| Formula | Symmetry | System | Functional | Cubic anharmonicity of the forces at classical thermal amplitudes as a percentage of the harmonic term | Percentage contribution of four-phonon processes to the scattering of heat-carrying phonons | Wave-like tunneling share of κ_L in percent |
|---|---|---|---|---|---|---|
| V5Se4 | C2/m | at 300 K | r²SCAN | 17 | 4 | 1 |
| BiI2Br | C2/m | at 300 K | r2SCAN+rVV10 | 23 | 15 | 17 |
| Cu3PSe2S2 | Pmn21 | at 300 K | r²SCAN | 24 | 11 | 5 |
| MnInCrO4 | Imma | at 600 K | r2SCAN+U | 23 | 8 | 4 |